Computed values

rhombohedral SmSI (R-3m) was studied in r2SCAN+rVV10 (remark: 4f levels left out), where its distance to the convex hull equals 0.0 meV per atom, its density equals 5.25 g cm⁻³ and its SOC-corrected formation energy equals -2.072 eV/atom. In experiments on it, the density is 5.28 g/cm³ (rhombohedral, X-ray density).
AuAlO2 (R-3m) was studied in r2SCAN, where its distance to the convex hull equals 15 meV per atom, its cohesive energy of the solid equals 5.26 eV/atom, its density equals 9.55 g cm⁻³ and its SOC-corrected formation energy equals -2.081 eV/atom.
Within r2SCAN, tetragonal La2PdO2 (I4/mmm) is found to have a distance to the convex hull of 89 meV per atom, a cohesive energy of the solid of 6.19 eV/atom and a density of 6.69 g cm⁻³.
triclinic C8H16Au2N8Pt (P-1) was studied in r2SCAN+rVV10, where its distance to the convex hull equals 173 meV per atom, its cohesive energy of the solid equals 4.38 eV/atom, its density equals 3.73 g cm⁻³ and its SOC-corrected formation energy equals -0.057 eV/atom.
triclinic LiFeBO3 (P1) was studied in r2SCAN+U, where its distance to the convex hull equals 6 meV per atom and its density equals 3.44 g cm⁻³.
monoclinic Al2Si2O7 (C2/m) was studied in r2SCAN, where its distance to the convex hull equals 81 meV per atom, its cohesive energy of the solid equals 6.38 eV/atom and its density equals 3.43 g cm⁻³. As measured, Al2Si2O7 (metakaolinite) has a density of 2.6 g/cm³ (298 K).
Within r2SCAN+rVV10, tetragonal ordered Cs0.5K0.5EuBi (P4mm) is found to have a distance to the convex hull of 43 meV per atom, a cohesive energy of the solid of 2.75 eV/atom, a density of 5.48 g cm⁻³ and a SOC-corrected formation energy of -0.804 eV/atom.
Within r2SCAN+rVV10, monoclinic PaTe3 (P21/m) is found to have a distance to the convex hull of 0.0 meV per atom, a cohesive energy of the solid of 4.47 eV/atom, a density of 7.85 g cm⁻³ and a SOC-corrected formation energy of -0.903 eV/atom.
Within r2SCAN, triclinic YBO3 (P-1) is found to have a distance to the convex hull of 23 meV per atom, a cohesive energy of the solid of 7.12 eV/atom and a density of 4.41 g cm⁻³.
SnGe2F6 (C2/c) was studied in r2SCAN+rVV10, where its distance to the convex hull equals 81 meV per atom, its cohesive energy of the solid equals 4.13 eV/atom, its density equals 4.38 g cm⁻³ and its SOC-corrected formation energy equals -2.250 eV/atom.
C18H14Cl2N2Pd (C2/c) was studied in r2SCAN+rVV10, where its distance to the convex hull equals 204 meV per atom, its cohesive energy of the solid equals 5.16 eV/atom and its density equals 1.88 g cm⁻³.
Within r2SCAN, NaTl(BH4)2 (R-3m) is found to have a distance to the convex hull of 5 meV per atom, a cohesive energy of the solid of 3.08 eV/atom, a density of 3.31 g cm⁻³ and a SOC-corrected formation energy of -0.214 eV/atom.
Within r2SCAN+U, orthorhombic CuSe2O5 (Pbcn) is found to have a distance to the convex hull of 21 meV per atom and a density of 4.75 g cm⁻³.
Within r2SCAN, monoclinic NaCuMgS2 (P2/c) is found to have a distance to the convex hull of 73 meV per atom, a cohesive energy of the solid of 3.61 eV/atom and a density of 2.74 g cm⁻³.
Within r2SCAN+rVV10, K5CoO2Te (P4/mmm) is found to have a distance to the convex hull of 0.0 meV per atom, a cohesive energy of the solid of 3.24 eV/atom, a density of 2.71 g cm⁻³ and a SOC-corrected formation energy of -1.259 eV/atom.
Within r2SCAN+rVV10, rhombohedral Rb4AcU3Te8 (R-3m) is found to have a distance to the convex hull of 5 meV per atom, a cohesive energy of the solid of 4.20 eV/atom, a density of 5.96 g cm⁻³ and a SOC-corrected formation energy of -1.336 eV/atom.
Within r2SCAN+rVV10, tetragonal Cs2CaMgBi2 (P-4m2) is found to have a distance to the convex hull of 1 meV per atom, a cohesive energy of the solid of 2.56 eV/atom, a density of 5.07 g cm⁻³ and a SOC-corrected formation energy of -0.767 eV/atom.
monoclinic Bi2PdZrO6 (C2) was studied in r2SCAN, where its distance to the convex hull equals 109 meV per atom, its cohesive energy of the solid equals 4.92 eV/atom, its density equals 8.35 g cm⁻³ and its SOC-corrected formation energy equals -1.692 eV/atom.
Within r2SCAN, trigonal ordered Mg0.2Zn0.8Se (P3m1) is found to have a distance to the convex hull of 14 meV per atom, a cohesive energy of the solid of 2.99 eV/atom and a density of 4.82 g cm⁻³.
orthorhombic Gd2(CN2)NBr (Cmmm) was studied in r2SCAN, where its distance to the convex hull equals 0.0 meV per atom, its cohesive energy of the solid equals 5.94 eV/atom and its density equals 6.41 g cm⁻³.
Within r2SCAN+rVV10, rhombohedral ordered GeTe0.75Se0.25 (R3m) is found to have a distance to the convex hull of 47 meV per atom, a cohesive energy of the solid of 3.37 eV/atom, a density of 5.92 g cm⁻³ and a SOC-corrected formation energy of -0.060 eV/atom.
Within r2SCAN+rVV10, orthorhombic KInSiS4 (Cmcm) is found to have a distance to the convex hull of 64 meV per atom, a cohesive energy of the solid of 3.92 eV/atom and a density of 2.76 g cm⁻³.
orthorhombic C7H8N2O3 (Pnma) was studied in r2SCAN+rVV10, where its distance to the convex hull equals 372 meV per atom, its cohesive energy of the solid equals 4.73 eV/atom and its density equals 1.61 g cm⁻³.
Within r2SCAN+U, monoclinic Cr2PaNpO8 (C2) is found to have a distance to the convex hull of 60 meV per atom, a density of 8.21 g cm⁻³ and a SOC-corrected formation energy of -3.103 eV/atom.